YLuAl2O6 (I-42m)
functional: DFT (PBE)
unit cell volume: 204.2 Å³
number of atoms in the cell: 20

V3CdN (Pm-3m, cubic)
functional: r2SCAN meta-GGA
remark: doubtful
unit cell volume (Z = 1): 65.81 Å³

cubic Laves phase SrPd2
functional: DFT (PBEsol)
unit cell volume: 470.3 Å³
number of formula units Z: 8

HfSbAs (P4/nmm)
functional: r2SCAN meta-GGA
unit cell volume (Z = 2): 127.1 Å³

wurtzite AlP (P63mc)
functional: GFN1-xTB (tight binding)
unit cell volume (4 atoms): 86.02 Å³

Na12MgZn12In4Ge16 (I-43m, cubic)
functional: r2SCAN meta-GGA
unit cell volume (Z = 2): 1930 Å³
volume per atom: 21.45 Å³

ZnSc4N3 (P63/mmc, hexagonal)
functional: r2SCAN meta-GGA
unit cell volume: 217.1 Å³
number of formula units Z: 2

Pt2B (P63/mmc, hexagonal)
functional: DFT (PBEsol)
unit cell volume (Z = 2): 75.32 Å³

Pb2SrHf2O7 (I4/mmm, tetragonal)
functional: PET-MAD-S 1.6 (machine-learned potential)
unit cell volume (Z = 2): 354.9 Å³

YCu5S4 (P-3m1, trigonal)
functional: r2SCAN+rVV10
unit cell volume (10 atoms): 167.5 Å³

Zn2PI (P3m1, trigonal)
functional: r2SCAN meta-GGA
unit cell volume: 104.6 Å³
number of atoms in the cell: 4

SrCaAgF5 (Cmcm, orthorhombic)
functional: r2SCAN meta-GGA
unit cell volume (32 atoms): 468.8 Å³

Nd2GaTe (Cmcm, orthorhombic)
functional: r2SCAN meta-GGA
unit cell volume: 469.8 Å³
number of atoms in the cell: 16
volume per atom: 29.36 Å³

NaCl-type barium telluride
functional: HSEsol
unit cell volume (8 atoms): 337.7 Å³

Cs2TlAlCl6 (P4/mmm, tetragonal)
functional: PET-OMAD-S (machine-learned potential)
unit cell volume (Z = 1): 306.0 Å³

Cs2Te3 (Pnma, orthorhombic)
functional: HSE06 hybrid DFT
unit cell volume (20 atoms): 946.4 Å³

Sc3Au2Ga3 (Cmcm, orthorhombic)
functional: r2SCAN meta-GGA
unit cell volume: 601.6 Å³
number of atoms in the cell: 32

fcc cobalt
functional: DFT (PBEsol)
unit cell volume: 41.66 Å³
number of atoms in the cell: 4

TaNb3S8 (P2/m, monoclinic)
functional: SevenNet-0 (machine-learned potential)
unit cell volume: 250.6 Å³
number of formula units Z: 1

Ag6HfF12 (R-3, rhombohedral)
functional: r2SCAN+rVV10
unit cell volume (hexagonal axes): 852.7 Å³
number of atoms in the cell: 57

NbW3SSe7 (P3m1, trigonal)
functional: GFN1-xTB (tight binding)
unit cell volume (12 atoms): 219.6 Å³

CmVO4 (I41/a)
functional: r2SCAN+U
unit cell volume (24 atoms): 303.1 Å³

Sm3CuSnS7 (P63, hexagonal)
functional: r2SCAN meta-GGA
unit cell volume (24 atoms): 533.3 Å³
volume per atom: 22.22 Å³

Rb2KIrCl6 (I4/m, tetragonal)
functional: PET-MAD-S 1.6 (machine-learned potential)
unit cell volume: 580.0 Å³
number of atoms in the cell: 20

Ba6La3Cu6Ta3O25 (Cmmm, orthorhombic)
functional: r2SCAN+U
unit cell volume: 1146 Å³
number of atoms in the cell: 86

double perovskite LiLa2RuO6
functional: r2SCAN+rVV10
unit cell volume (20 atoms): 241.6 Å³

TiWCoAl (Pmmm, orthorhombic)
functional: DFT (PBE)
unit cell volume (Z = 1): 56.77 Å³
volume per atom: 14.19 Å³

LiCrGe2O6 pyroxene
functional: r2SCAN+D3
unit cell volume (Z = 4): 427.6 Å³

MgBeSi2P4 (I-4, tetragonal)
functional: HSE12
unit cell volume: 296.4 Å³
number of formula units Z: 2

LaSiO3F (P-62c)
functional: r2SCAN meta-GGA
unit cell volume: 474.1 Å³
number of formula units Z: 6

pyrite-type OsS2 (Pa-3)
functional: revTPSS
unit cell volume (Z = 4): 178.3 Å³

Ba2Rh2Ga3 (P21/c, monoclinic)
functional: r2SCAN meta-GGA
unit cell volume: 360.5 Å³
number of formula units Z: 2
volume per atom: 25.75 Å³